Simulation summary

Task: estimate the r2SCAN+U+rVV10 result for LiTlFeCl5 (C2/c).
Answer: n-type DOS effective mass 30 mₑ, Nc at 300 K 4.2e+21 per cm³, E(next same-spin CB) − E(lowest CB) 0.00 eV, mh* 5.3 mₑ, hole density-of-states effective mass 4.3 mₑ and NV (300 K) 2.2e+20 per cm³

Q: What does r2SCAN give for MoAl5 (R-3c)?
A: The ε″ (interband, 3 eV) is 25 and the ε″ (interband, 5 eV) is 15.

Task: estimate the r2SCAN result for CaPdF5 (Immm).
Answer: effective electron mass in the b direction 0.95 mₑ, effective electron mass in the c direction 3.9 mₑ and electron effective mass along a 8.3 mₑ

Q: What does r2SCAN give for Zr4Sb3 (I-43d)?
A: The principal component of the electric field gradient at the zirconium site is 3.25 ×10²¹ V/m², the Zr quadrupolar asymmetry parameter ηQ is 0.00, the modulus of the zirconium nuclear quadrupole coupling e²Qq/h is 13.8 MHz, the highest zero-field quadrupole resonance frequency of the Zr nuclei is 4.15 MHz, the principal component of the electric field gradient at the antimony site is 5.60 ×10²¹ V/m² and the Sb quadrupolar asymmetry parameter ηQ is 0.00.

Task: estimate the HSE06 result for BaSc2Ag3 (P4/mmm).
Answer: E_f -0.2 eV/atom

Q: What does r2SCAN shifted to the HSE06 gap give for Na2Ag(CO3)2 (P21/c)?
A: The calculated onset–gap separation (E_onset − E_gap) is 0.28 eV, the α_dir(589 nm) is 0.098 per μm and the ideal solar cell efficiency η (thickness L = 0.5 μm, direct absorption) is 11.2 %.

Task: estimate the r2SCAN result for VGa (P4/mmm).
Answer: maximum on-site magnetic moment 1.09 μ_B, saturation magnetization 0.00 T and magnitude of the spin polarisation P at the Fermi energy 0.00 %

Task: estimate the LDA (VWN) result for 1T-vanadium diselenide (P-3m1).
Answer: total magnetic moment per atom 0.0 μB/atom

Task: estimate the r2SCAN result for potassium cuprate(III) (KCuO2) (Cmcm).
Answer: G-modulus 19.2 GPa, elastic modulus (E) 49.8 GPa, transverse contraction ratio 0.30, mass density 3.24 g/cc, bulk modulus 28.4 GPa and universal anisotropy index A^U 5.6

Task: estimate the r2SCAN + SOC result for electron carriers in BeSnAsP (Cc) (remark: The undoped crystal's own electrons and holes change the coefficient by 10 μV/K or more up to 10¹⁸ per cm³ at 900 K, and the second set's often at heavier doping and lower temperature too. Those values hang on the gap, and on giving electrons and holes the same relaxation time. r2SCAN usually makes a gap too narrow. HSE06 gives these bands a gap of 1.34 eV).
Answer: thermopower at 600 K for a doping level of 1e+18 cm⁻³ -550 uV/K, thermopower at 600 K for a doping level of 1e+19 cm⁻³ -353 uV/K, thermopower at 600 K for a doping level of 1e+20 cm⁻³ -174 uV/K and thermopower at 600 K for a doping level of 1e+21 cm⁻³ -83 uV/K

Q: What does r2SCAN give for TmPtGe2 (Immm)?
A: The thulium 5d density of states at the Fermi energy per eV per thulium atom is 0.37, the platinum 5d density of states at the Fermi energy per eV per platinum atom is 0.14, the germanium 4s density of states at the Fermi energy per eV per germanium atom is 0.030 and the germanium 4p density of states at the Fermi energy per eV per germanium atom is 0.19.

Q: What does r2SCAN + SOC give for hole carriers in CdIn4P4Se (R3m) (remark: The undoped crystal's own electrons and holes change the coefficient by 10 μV/K or more up to 10¹⁸ per cm³ at 900 K, and the second set's often at heavier doping and lower temperature too. Those values hang on the gap, and on giving electrons and holes the same relaxation time. r2SCAN usually makes a gap too narrow. HSE06 gives these bands a gap of 1.24 eV)?
A: The thermopower at 300 K for a doping level of 1e+18 cm⁻³ is 459 uV/K, the thermopower at 300 K for a doping level of 1e+19 cm⁻³ is 271 uV/K, the thermopower at 300 K for a doping level of 1e+20 cm⁻³ is 125 uV/K and the thermopower at 300 K for a doping level of 1e+21 cm⁻³ is 39 uV/K.

Q: What does r2SCAN+rVV10 give for the (112) face of Y2Rh3AuZn2 (P4/mmm)?
A: The specific surface energy is 1.5 J m⁻².

Task: estimate the r2SCAN+rVV10 result for K2PdAs2Se6 (P-3).
Answer: n-type DOS effective mass 2.9 mₑ, Nc at 300 K 1.2e+20 per cm³, E_CB2 − E_CB1 0.52 eV, mh* 1.5 mₑ, hole density-of-states effective mass 3.9 mₑ and NV (300 K) 1.9e+20 per cm³

Q: What does HSE06 give for the Li–vacancy pair moving on the Zn sublattice in zinc-blende ZnS (-3 charge state) (remark: The guest and the vacancy have formal charges of one sign, so they may repel, and be kept together only by the definition; this method missed its lab check)?
A: The three-dimensional diffusion barrier is 1.18 eV.

Task: estimate the SevenNet-l3i5 (machine-learned potential) result for PdAu2Sn4 (R-3m).
Answer: mean atomic volume 24 Å³/atom

Q: What does r2SCAN+U+rVV10 give for HgMnI3 (P-1)?
A: The largest magnetic moment from the spin density integrated over an atomic sphere is 4.48 μ_B.

Q: What does r2SCAN + SOC give for hole carriers in Li4SeO5 (C2/c)?
A: The thermopower at 300 K for a doping level of 1e+18 cm⁻³ is 689 uV/K, the thermopower at 300 K for a doping level of 1e+19 cm⁻³ is 491 uV/K, the thermopower at 300 K for a doping level of 1e+20 cm⁻³ is 296 uV/K and the thermopower at 300 K for a doping level of 1e+21 cm⁻³ is 124 uV/K.

Q: What does r2SCAN give for NaP2 (C2/m) (at 600 K)?
A: The cubic anharmonic force as a percentage of the harmonic force at classical thermal displacements is 25, the four-phonon percentage of the total scattering rate of heat-carrying phonons is 37 and the percentage contribution of tunneling to thermal conductivity is 17.

Task: estimate the r2SCAN result for Zr3FeAl3Ge2 (P-62m).
Answer: zirconium 4d density of states at the Fermi energy per eV per zirconium atom 0.79, iron 3d density of states at the Fermi energy per eV per iron atom 0.83, aluminum 3p density of states at the Fermi energy per eV per aluminum atom 0.14, germanium 4s density of states at the Fermi energy per eV per germanium atom 0.006 and germanium 4p density of states at the Fermi energy per eV per germanium atom 0.096

Task: estimate the r2SCAN result for tetragonal tungsten bronze barium sodium niobate (P4bm).
Answer: hole effective mass in the ab plane 9.8 mₑ and effective mass of holes in the c direction 1.1 mₑ

Q: What does r2SCAN give for Cu2ZnAl2 (Pmmn)?
A: The bulk elastic modulus is 115 GPa.

Task: estimate the r2SCAN result for Ta4GeC2 (Cmcm).
Answer: ⟨q_Bader⟩(Ta) 1.36 e, ⟨q_Bader⟩(Ge) -1.38 e and ⟨q_Bader⟩(C) -2.02 e

Task: estimate the HSE06 result for CoAlPaO6 (P312).
Answer: calculated smallest direct gap 2.89 eV and calculated E_gap with SO coupling 2.78 eV